Simulation summary

monoclinic aluminum oxide Al₂O₃ (C2/m) / PET-MAD-S 1.6+D3(BJ) (machine-learned potential) / unit-cell volume (Z = 6) 269.3 Å³
tetragonal palladium platinum silicide Pd₅PtSi (P4/mmm) / r²SCAN / unit-cell volume 105.7 Å³ / number of atoms in the cell 7
PdSnSb2 (Cmmm) / r²SCAN-L / unit-cell volume (Z = 2) 200.1 Å³
Ba3Pt8Tl (R3m) / GGA-PBEsol / unit-cell volume (hexagonal axes, 36 atoms) 718.6 Å³
orthorhombic titanium vanadium niobium silicide TiV₂NbSi₈ (Pmm2) / GGA-PBE / unit-cell volume 167.2 Å³ / number of atoms in the cell 12
hexagonal Cr-Mo-Pt compound CrMoPt₆ (P-6m2) / MACE-MPA-0 (machine-learned potential) / unit-cell volume (Z = 1) 121.1 Å³
triclinic gadolinium yttrium gallium oxide GdY₁₇Ga₆O₃₆ (P1) / r²SCAN / unit-cell volume 797.4 Å³ / number of formula units Z 1
monoclinic cadmium zinc telluride Cd₃Zn₂Te₅ (Cm) / GGA-PBEsol / unit-cell volume 625.5 Å³ / number of formula units Z 2
orthorhombic CdCr₂Se₃S (Imm2) / r²SCAN / unit-cell volume 608.7 Å³ / number of formula units Z 4
Na2Pd2Sn (R-3m) / r²SCAN / unit-cell volume (hexagonal axes, Z = 3) 305.7 Å³
rock-salt LaAs (Fm-3m) / CHGNet 0.3.0 (machine-learned potential) / unit-cell volume (8 atoms) 231.6 Å³
cubic Te (Pm-3m) / MACE-MPA-0 (machine-learned potential) / unit-cell volume (1 atom) 32.62 Å³